formula & symmetry & method & total spin moment [μB per formula unit] \\
\hline
YSc3O6 & Ia-3 & DFT (r2SCAN) & 0.00 \\